First-principles data

Compound; Space group; Theory; Result
Ag2 Ba2 Ca1; #127; r²SCAN; "cell volume V 367.7 Å³; number of formula units Z 2; volume per atom 36.77 Å³"
ordered Pd6ZrGe0.5Si1.5; #174; PBE; unit cell volume (18 atoms) 278.1 Å³
Cu2CoSe3; C2/m; r²SCAN+rVV10; "volume of the unit cell 438.2 Å³; number of formula units Z 4"
As1 Ga1 Ge2 Si4; #160; r²SCAN; unit cell volume (hexagonal axes, 24 atoms) 512.9 Å³